Q: What does r²SCAN give for Sr3Lu4O9 (R3)?
A: The elastic modulus c11 is 221 GPa, the elastic modulus c12 is 103 GPa, the elastic modulus c13 is 62.8 GPa, the elastic modulus c33 is 245 GPa, the elastic modulus c44 is 43.7 GPa and the elastic modulus c14 is 0.7 GPa.